Computed values

Boltzmann equation in PET-OMat, on a structure that the potential relaxed and DFT didn't run on FeKS2 (C2/c, monoclinic), temperature: 300 (remark: without scattering by spins) finished: κL along b at room temperature (BTE, MLIP) = 0.49 W/mK, lattice thermal conductivity along the c axis at room temperature (BTE, MLIP) = 2.64 W/mK